First-principles data

According to r²SCAN, V2Mn4Ga3 (space group P-3m1) has a plasma frequency of 1.83 eV, an RMS Fermi velocity of 2.01 ×10⁵ m/s, a ρ_0 × λ of 32.5 ×10⁻¹⁶ Ω m², a smallest intraband plasma frequency of 1.03 eV, a ħω_p (max) of 2.13 eV and an electrical resistivity times electron mean free path (ρ·λ) for transport along the best axis of 24.8 ×10⁻¹⁶ Ω m². At the r²SCAN level, CaHf(PO4)2 (space group C2/m) shows an n-type DOS effective mass of 1.5 m_0, a conduction-band effective DOS at 300 K of 4.8e+19 cm⁻³, an energy difference between the first and second conduction bands of 0.61 eV, a hole effective mass m_p* of 4.5 m_0, a m_h* (DOS) of 11 m_0 and an effective valence band density of states (300 K) of 9.2e+20 cm⁻³. According to r²SCAN, La5AlSi2 (space group I4/mcm) has a bulk modulus B_0 of 45 GPa. At the r2SCAN+rVV10 level, a Cu(001) coating on WO3(010) (remark: this method failed a lab check: a work of adhesion's change between two substrates) shows an interfacial work of separation of 0.85 J m⁻², a min(W_sep, 2γ_metal) of 0.85 J m⁻² and a contact angle θ of 126 deg. According to r²SCAN, La3Sc2S7 (space group Cm) has an electronic density of states at the Fermi level N(E_F) of 0.14 per eV per atom. According to r²SCAN, Zr3Ag2 (space group I4/mmm) has an electronic density of states at the Fermi level N(E_F) of 0.88 per eV per atom. According to r2SCAN+rVV10, Al4Sb3As (space group P-43m) has a mean on-site interatomic force constant (IFC) for Al of 138 N/m, a mean on-site interatomic force constant (IFC) for Sb of 155 N/m and a mean on-site interatomic force constant (IFC) for As of 149 N/m. According to PBE0, interstitial Cu in alpha-Al2O3 (space group R-3c) has a (3+/2+) thermodynamic transition level above the valence band edge of 1.16 eV and a (2+/+) thermodynamic transition level above the valence band edge of 3.17 eV. At the r²SCAN level, Ba3BiSb2O9 (space group P-3m1) shows an unscreened Drude plasma energy of 2.10 eV, a lowest of the three principal unscreened plasma energies of 1.44 eV, a lowest plasmon energy ħω_pl of 0.89 eV, an onset of interband transitions of 1.05 eV, a width of the transparency window above the plasmon of 0.16 eV and a solar absorptance of an opaque sample of 79 %. At the HSE06 level, CaPd3Au2 (space group P6/mmm) shows a computed E_g of 0.0 eV. At the r2SCAN+U shifted to the HSE06 gap level, Sr3Hf2VO9 (space group C2/m) shows a RI (long-wavelength limit) of 2.03, a clamped-ion dielectric permittivity ε(∞) of 4.11, a 589 nm refractive index of 2.07, an optical birefringence (λ → ∞) of 0.073, a Δn at 589 nm of 0.088 and a direct absorption onset at α = 1 μm⁻¹ of 4.27 eV. According to r²SCAN, Sr3Pd2Zn3 (space group Cmcm) has an EFG V_zz (Pd) of -3.55 ×10²¹ V/m², a (V_xx − V_yy)/V_zz at the Pd site of 0.84, a Pd quadrupolar coupling constant C_Q (absolute value) of 56.7 MHz and a highest zero-field quadrupole resonance frequency of the Pd nuclei of 15.4 MHz. At the r2SCAN+U+rVV10 level, monoclinic Y2MoO6 shows a formation energy per atom of -3.2 eV/atom. At the r²SCAN level, ScPt2Sn (space group P6_3/mmc) shows a computed electronic band gap E_g with SOC included of 0.00 eV. At the r²SCAN level, La2O2Se (space group P-3m1) (at 300 K) shows a phonon frequency at 50% of cumulative κ_lat (grain size 100 nm) of 83 cm^-1 and a phonon frequency at 90% of cumulative κ_lat (grain size 100 nm) of 133 cm^-1. At the r²SCAN level, a neutral arsenic vacancy in BeSiAsP (space group Cc) (As-rich) shows a formation energy without structural relaxation of 3.89 eV and a variation of the total magnetic moment of 1 μ_B.